Calculated properties

| Compound | Space group | Case | Theory | Remark | E_form (E_F at midgap) [eV] |
|---|---|---|---|---|---|
| hexagonal perovskite Ba₃MgSb₂O₉ | - | point defect K_Ba, Wyckoff 4f, x = 1/3, y = 2/3, z = 0.09, chemical potentials most favourable to this defect | r2SCAN with HSE06 band edges | further charges may be stable | -0.14 |
| RbMoO₃(IO₃) | Pna2₁ | point defect Cl_O, 4a site (0.07, 0.16, 0.56), in equilibrium with the host's decomposition products | r2SCAN with HSE06 band edges | further charges may be stable | 1.65 |
| AgGaSiSe4 | I-4 | Ag vacancy, in the growth that favours it most | r2SCAN+rVV10 with HSE06 band edges | - | -0.23 |
| TlLaGeSe₄ | Pbca | point defect Pr_La, in the growth limit that most favours this defect | r2SCAN+rVV10 with HSE06 band edges | Its formation energy is below zero at every Fermi level, so either the crystal takes up this defect in bulk, or a competing phase that would limit it isn't listed | -0.16 |
| 4H-SiC | P6₃mc | point defect Ba_C, Wyckoff 2b, x = 1/3, y = 2/3, z = 0.44, at the chemical potential limit most favourable to the defect | r2SCAN with HSE06 band edges | further charges may be stable | 13.03 |
| Al17O21N3 | P1 | O vacancy, site 1a at 0.84 0.58 0.82, in the growth that favours it most | r2SCAN with HSE06 band edges | further charges may be stable | 1.58 |
| CaBi₆V₄O₂₀ | P1̄ | point defect Sn_Bi, 2i site, fractional coordinates 0.2, 0.71, 0.67, growth regime where this defect forms most readily | r2SCAN with HSE06 band edges | - | 1.03 |
| ScGa3N4 | Cm | Mg on Sc's site, in the growth that favours it most | r2SCAN with HSE06 band edges | further charges may be stable | -0.02 |
| normal spinel Mg₂TiO₄ | - | point defect Li_Mg, in the growth limit that most favours this defect | r2SCAN with HSE06 band edges | further charges may be stable | 0.34 |
| ordered BeTe₀.₅Se₀.₅ | I4̄2d | point defect Se_Te, in the growth limit that most favours this defect | r2SCAN with HSE06 band edges | - | 0.05 |
| ordered In₀.₅Al₀.₅P | P4̄m2 | point defect P_Al, in the growth limit that most favours this defect | r2SCAN with HSE06 band edges | - | 1.93 |
| Bi2O3 | P21/c | Sn on Bi's site, site 4e at 0.21 0.59 0.07, in the growth that favours it most | r2SCAN with HSE06 band edges | - | 1.66 |
| Dy(IO3)3 | P21/c | Mg on Dy's site, in equilibrium with the phases into which the crystal would decompose | r2SCAN with HSE06 band edges | further charges may be stable | 1.05 |
| ordered W₀.₅Mo₀.₅TeSe | P6̄m2 | tungsten-site vanadium, in the growth limit that most favours this defect | r2SCAN+rVV10 with HSE06 band edges | - | 0.26 |
| C | Fd-3m | In on C's site, in the growth that favours it most | r2SCAN with HSE06 band edges | - | 14.48 |
| TlBiS₂ | R3̄m | point defect N_S, in the growth limit that most favours this defect | r2SCAN+rVV10 with HSE06 band edges | - | 2.75 |
| orthorhombic V₂O₅ | Pmmn | point defect Hᵢ, in the growth limit that most favours this defect | r2SCAN+rVV10 with HSE06 band edges | - | -0.62 |
| alpha-NaFeO2-type SrHfN2 | R-3m | Li on Sr's site, in the growth that favours it most | r2SCAN with HSE06 band edges | - | 0.79 |
| Al₂GeSe | I4̄2d | point defect Hᵢ, in the growth limit that most favours this defect | r2SCAN with HSE06 band edges | further charges may be stable | 1.45 |
| Ag₂HgSiS₄ | I4̄2m | point defect V_S, in the growth limit that most favours this defect | r2SCAN with HSE06 band edges | - | 1.50 |
| Sr₂GaTaO₆ | I4/m | point defect F_O, Wyckoff position 8h (0.22, 0.28, 0), at the chemical potential limit most favourable to the defect | r2SCAN with HSE06 band edges | further charges may be stable | 0.29 |
| ordered Mg₀.₅Cd₀.₅SnAs₂ | I4̄ | point defect Cd_Mg, in the growth limit that most favours this defect | r2SCAN+rVV10 with HSE06 band edges | - | 0.03 |
| Ba₂GeTe₂Se₂ | P2₁/m | point defect Se_Te, site 2e, (x, y, z) = (0.61, 0.25, 0.4), μ limit with the lowest defect E_form | r2SCAN+rVV10 with HSE06 band edges | - | -0.03 |
| tetragonal Sr₂MgMoO₆ | - | point defect Mn_Mg, in the growth limit that most favours this defect | r2SCAN with HSE06 band edges | - | -2.39 |
| rutile HfO₂ | P4₂/mnm | point defect Liᵢ, in the growth limit that most favours this defect | r2SCAN with HSE06 band edges | further charges may be stable | -0.92 |
| Hf₂RhIrAs₂ | Pm | point defect Si_As, Wyckoff site 1b, x = 0.62, y = 0.5, z = 0.38, growth conditions minimizing the defect formation energy | r2SCAN with HSE06 band edges | - | 0.55 |
| Ca2BiVO6 | Cmc21 | O vacancy, site 8b at 0.15 0.5 0.75, in the growth that favours it most | r2SCAN with HSE06 band edges | further charges may be stable | 1.68 |
| La₂MoO₆ | I4₁/acd | point defect N_O, Wyckoff site 32g, x = 0.17, y = 0.08, z = 0.84, growth conditions minimizing the defect's E_form | r2SCAN with HSE06 band edges | further charges may be stable | 2.22 |
| Au₃SnP₇ | P2₁/m | point defect O_P, 4f site at (0.28, 0.09, 0.2), at the chemical potential limit giving the lowest defect formation energy | r2SCAN with HSE06 band edges | - | 2.36 |
| GaAl2P3 | Cc | Mg on Al's site, site 4a at 0.5 0.08 0.5, in the growth that favours it most | r2SCAN with HSE06 band edges | - | 0.70 |
| rutile SnO₂ | P4₂/mnm | point defect Ca_Sn, in the growth limit that most favours this defect | r2SCAN with HSE06 band edges | - | 4.30 |
| wurtzite GaAs | P63mc | N on As's site, in the growth that favours it most | r2SCAN with HSE06 band edges | - | 1.65 |